Computed values

Task: estimate the DFT (PBE) result for As2K2S6Sn (P-3).
Answer: conventional cell volume 294.9 Å³, number of formula units Z 1 and volume per atom 26.81 Å³

Task: estimate the DFT (PBE) result for Co (Fm-3m).
Answer: unit cell volume 43.56 Å³ and number of atoms in the cell 4

Task: estimate the rVV10 result for NbSe2 (Cmcm).
Answer: volume of the unit cell 276.7 Å³, number of atoms in the cell 12 and volume per atom 23.06 Å³

Task: estimate the r2SCANh result for Cu16N32P15Ta (I-4).
Answer: cell volume (128 atoms) 1244 Å³

Q: What does r2SCAN meta-GGA give for CrV2NbN4 (I-4m2)?
A: The unit cell volume is 153.3 Å³ and the number of formula units Z is 2.

Task: estimate the r2SCAN meta-GGA result for parkerite-type Bi2Pd3Se2.
Answer: unit cell volume (Z = 4) 624.4 Å³ and volume per atom 22.30 Å³

Task: estimate the DFT (PBE) result for Ga2Na (P6/mmm).
Answer: cell volume V (3 atoms) 63.99 Å³ and volume per atom 21.33 Å³

Task: estimate the HSE06 hybrid DFT result for In3Ni3Rh3Sc2Y (Imm2).
Answer: conventional cell volume 394.2 Å³ and number of atoms in the cell 24